First-principles data

1. LaAm₅N₆ in C2/m, #12: r2SCAN meta-GGA total spin moment 30.0 μB per formula unit
2. La₈CoRh₂Pd in P2/m, #10: r2SCAN meta-GGA total spin moment 0.00 μB per formula unit
3. NbFeAl₂ in P4/mmm, #123: r2SCAN meta-GGA total spin moment 0.00 μB per formula unit
4. Sr₂LaMgIr in P4/mmm, #123: r2SCAN meta-GGA (remark: the magnetic order is undecided) total spin moment 0.47 μB per formula unit
5. Tl₂S in P31m, #157: r2SCAN+rVV10 total spin moment 0.00 μB per formula unit
6. PtIn in P4/mmm, #123: r2SCAN meta-GGA total spin moment 0.00 μB per formula unit
7. half-Heusler LiAlGe: r2SCAN meta-GGA total spin moment 0.00 μB per formula unit
8. LiCuS in F-43m: r2SCAN+D4 total spin moment 0.00 μB per formula unit
9. Cu₄TiS₄ in Cm, #8: DFT (PBE) total spin moment 0.00 μB per formula unit
10. Ba₂SrMnTc₂O₉ in R-3m, #166: r2SCAN+U total spin moment 0.00 μB per formula unit
11. Ba₃SrRh₂O₉ in P-3m1, #164: TASK total spin moment 4.00 μB per formula unit
12. NbCo₆Ni₅ in Cmmm, #65: r2SCAN meta-GGA (remark: another spin order may be lower) total spin moment 13.04 μB per formula unit
13. Ce2Ag2O2TeS in Imma: HSE06 hybrid DFT (remark: another spin order may be lower) total spin moment 2.0 μB per formula unit
14. Al4Cr5Se12 in P2/m: r2SCAN+rVV10 (remark: the magnetic order is undecided) total spin moment 18.00 μB per formula unit
15. NiAl₁₅W₈O₄₈ in P312, #149: HSE06 hybrid DFT total spin moment 3.00 μB per formula unit
16. Mg₃B₂N₄ in Ccce, #68: HSE06 hybrid DFT total spin moment 0.00 μB per formula unit
17. Rb2La2Ti3O10 in I4/mmm: r2SCAN+rVV10 total spin moment 0.00 μB per formula unit
18. NdRh₄Ga₄ in P4/nmm, #129: r2SCAN meta-GGA (remark: 4f moments left out) total spin moment 0.00 μB per formula unit
19. Li₂Tl₂SiO₄ in P2₁, #4: r2SCAN meta-GGA total spin moment 0.00 μB per formula unit
20. YMn₂SnSi in I4mm, #107: MVS total spin moment 0.00 μB per formula unit
21. LaMn₂Si₂ in I4/mmm, #139: optB86b-vdW (remark: other calculations of this phase find no net moment) total spin moment 3.40 μB per formula unit
22. Mg₃Pd₄Bi in R-3m, #166: DFT (PBEsol) total spin moment 0.00 μB per formula unit
23. FeSi-type MnSi: B3LYP (remark: in its own antiferromagnetic order) total spin moment 0.00 μB per formula unit
24. Ce₂ScLuO₆ in P3m1, #156: DFT (PBE) (remark: another spin order may be lower) total spin moment 2.0 μB per formula unit
25. TlC4F in P1: r2SCAN+rVV10 total spin moment 0.00 μB per formula unit
26. BeB₂ in P6₃/mmc, #194: DFT (PBE) total spin moment 0.00 μB per formula unit
27. ThZr₂N₄ in Pnma, #62: HSE06 hybrid DFT total spin moment 0.00 μB per formula unit
28. NaBaAgVSe4 in I-4: r2SCAN meta-GGA (remark: another spin order may be lower) total spin moment 1.00 μB per formula unit
29. BaSi in Cmcm, #63: r2SCAN+rVV10 total spin moment 0.00 μB per formula unit
30. SiO₂ in C2/m, #12: r2SCAN+rVV10 total spin moment 0.00 μB per formula unit
31. RbNa3Pt2C4 in C2: r2SCAN+rVV10 total spin moment 0.00 μB per formula unit
32. MnNpBr₆ in R-3, #148: r2SCAN+U total spin moment 8.0 μB per formula unit